First-principles data

| Formula | Space group | System | Theory | Remark | Result |
|---|---|---|---|---|---|
| InLaMnSe$_{3}$ | No. 62 | - | r²SCAN+rVV10 | - | mean atomic volume 26.8 Å³/atom |
| PdRh3Ni4As2P2 | Pmm2 | - | r2SCAN | - | near-Fermi-level density of states (DOS, window half-width ≈ 0.4 eV) 0.368 states/eV per atom; ΔE relative to the I4mm configuration 1.587 meV/atom |
| tripotassium tetrathiovanadate (K$_{3}$VS$_{4}$) | No. 62 | - | r²SCAN+rVV10 | - | single-crystal elastic constant C11 43.2 GPa; single-crystal elastic constant C12 18.0 GPa; single-crystal elastic constant C13 13.1 GPa; single-crystal elastic constant C22 31.6 GPa; single-crystal elastic constant C23 15.8 GPa; single-crystal elastic constant C33 38.5 GPa |
| NbPd2Cu2 | C2/m | - | r2SCAN | - | average QTAIM charge of Nb 1.39 e; average QTAIM charge of Pd -0.59 e; average QTAIM charge of Cu -0.10 e |
| In$_{4}$La$_{2}$MgZn$_{3}$ | No. 115 | - | r2SCAN | - | 5s-projected electron count per In site in the occupied bands 1.3; centre of gravity of the occupied In 5s states with respect to the Fermi energy -5.77 eV; 5p-projected electron count per In site in the occupied bands 2.8; centre of gravity of the occupied In 5p states with respect to the Fermi energy -2.36 eV |
| Cl$_{6}$Fr$_{2}$KLa | No. 225 | - | HSE06 | - | calculated smallest valence-to-conduction band separation at the same k-point 6.22 eV; calculated E$_{g}$^SOC 6.20 eV; calculated smallest direct gap including spin–orbit coupling (SOC) 6.20 eV |
| AsPdZr | No. 59 | - | r2SCAN | - | ρλ along the worst axis 56.8 ×10⁻¹⁶ Ω m² |
| IrLa$_{3}$Zn | No. 69 | - | r2SCAN | - | mean atoms-in-molecules (AIM) basin volume for La 25.4 Å3; mean atoms-in-molecules (AIM) basin volume for Ir 29.4 Å3; mean atoms-in-molecules (AIM) basin volume for Zn 28.3 Å3 |
| CeScCl5 | P21/m | - | r²SCAN+U | - | E_above_hull 57 meV/atom; ρ$_{calc}$ 3.48 g/cc |
| LaOsAl2 | Cmcm | - | PBEsol | - | formation energy from the elements -0.42 eV atom⁻¹ |
| AlF$_{6}$Ru | No. 148 | - | r²SCAN and HSE06 | - | highest polar LO phonon frequency 745 cm^-1 |
| ZnCm2Po2O6(SO4)2 | P-1 | - | r2SCAN | - | largest sphere-integrated spin magnetic moment 6.37 Bohr magnetons |
| PbS$_{2}$Zn | No. 156 | neutral Pb vacancy (VPb) (4-fold site), vs. pure elements, 32 atoms/cell | r²SCAN+D3(BJ) | - | E$_{f}$ 2.51 eV |
| Ge$_{2}$Ni$_{2}$Sm | No. 139 | spin-orbit: if heavy | r²SCAN with the coupling to phonons | - | Sommerfeld coefficient γ (r2SCAN, SOC-corrected where applicable) 9.87 mJ/(mol K²) |
| CuCo(PO4)2 | P21/m | - | r²SCAN+U | - | average QTAIM charge of Cu 1.39 e; average QTAIM charge of Co 1.84 e; average QTAIM charge of P 3.87 e; average QTAIM charge of O -1.37 e |
| Y2O2(O2) | P21/c | - | r2SCAN | - | formation energy from the elements -3.21 eV atom⁻¹ |
| S$_{2}$SeZn$_{3}$ | No. 36 | - | SevenNet-l3i5 (machine-learned potential) | - | formation energy from the elements -0.77 eV atom⁻¹ |
| AuPS$_{4}$ | No. 2 | - | r²SCAN+rVV10 and r²SCAN | - | strongest infrared line wavenumber 583 cm^-1; infrared intensity I$_{IR}$ of the strongest IR-active phonon 988 km/mol; sum of IR intensities 1978 km/mol; highest polar LO phonon frequency 619 cm^-1 |
| BaF$_{6}$Ge$_{2}$ | No. 15 | electrons as charge carriers | HSE06 with spin–orbit coupling | - | maximum power factor per unit relaxation time (PF/τ) at 300 K 19 ×10¹⁰ W/(m K² s); maximum power factor per unit relaxation time (PF/τ) at 600 K 28 ×10¹⁰ W/(m K² s); maximum power factor per unit relaxation time (PF/τ) at 900 K 32 ×10¹⁰ W/(m K² s) |
| C$_{20}$H$_{28}$MgNa$_{2}$O$_{26}$ | No. 12 | - | r²SCAN+rVV10 | - | calculated bandgap 2.87 eV |
| AsO$_{5}$P | No. 19 | temperature: 300 K | r2SCAN | - | size of cubic forces relative to harmonic forces in per cent for classical thermal motion 12; four-phonon percentage of the total scattering rate of heat-carrying phonons 11; off-diagonal contribution to lattice thermal conductivity in percent 4 |
| CuLi$_{2}$O$_{8}$W$_{2}$ | No. 2 | - | r2SCAN | - | E_above_hull 0.0 meV/atom; E$_{coh}$ 5.66 eV atom⁻¹; ρ$_{calc}$ 6.85 g/cc; formation energy with SOC -2.134 eV atom⁻¹ |
| Ba$_{3}$O$_{7}$Zr$_{2}$ | No. 139 | Mn on the Zr site (MnZr) | r²SCAN with HSE06 band edges | further charges may be stable | zero-phonon line for hole capture in charge state -1 2.80 eV; Franck–Condon relaxation energy on hole trapping by the -1 charge state 1.08 eV; mean phonon energy E$_{ph}$ for capture of a hole by the -1 charge state 67 meV; lower limit on the Huang–Rhys factor for hole capture by a center of charge -1 16.0; classical barrier height E$_{b}$ for nonradiative h⁺ capture at q = -1 0.69 eV; peak emission energy E$_{em}$ for hole capture at charge -1 (if radiative) 1.72 eV |
| Cu$_{6}$PdZn | No. 187 | - | r2SCAN | - | average QTAIM charge of Pd -0.43 e; average QTAIM charge of Cu 0.03 e; average QTAIM charge of Zn 0.25 e |
| Al$_{5}$Co$_{2}$Ti | No. 139 | - | MACE-MPA-0 (machine-learned potential) | - | polycrystalline shear modulus in the Voigt-Reuss-Hill approximation 84.97 GPa; Hill-averaged Young's modulus 208.0 GPa; C11 223.9 GPa; C12 61.07 GPa; C13 87.96 GPa; C33 208.3 GPa |
| In$_{3}$MgPt$_{12}$ | No. 123 | - | r2SCAN | - | EFG tensor eigenvalue V$_{zz}$ for Mg -0.08 ×10²¹ V/m²; asymmetry parameter of the electric field gradient at Mg 0.00; Mg quadrupolar coupling constant C$_{Q}$ (absolute value) 0.392 MHz; Mg NQR frequency ν$_{NQR}$ (highest line) 0.118 MHz |
| Ir$_{2}$RuW | No. 63 | - | r2SCAN | - | imaginary dielectric function ε$_{2}$ (interband only) at 3 eV 38; imaginary dielectric function ε$_{2}$ (interband only) at 5 eV 15 |
| LaMo$_{2}$O$_{8}$Sr | No. 82 | - | r²SCAN+U | - | single-crystal elastic constant C16 21.2 GPa |
| CuF$_{6}$GaNa | No. 163 | - | r2SCAN | - | total magnetic moment per atom 0.11 μB per atom |
| C$_{22}$H$_{36}$N$_{4}$O$_{12}$ | No. 2 | - | r²SCAN+rVV10 | - | formation energy from the elements -0.44 eV atom⁻¹ |
| Au$_{2}$CaZn$_{3}$ | No. 191 | - | r2SCAN | - | mean atomic volume 18.3 Å³/atom |
| Pd$_{3}$Sn$_{4}$Sr$_{2}$Zn | No. 115 | - | r2SCAN | - | DOS at the Fermi level (SOC included) 0.41 per eV per atom |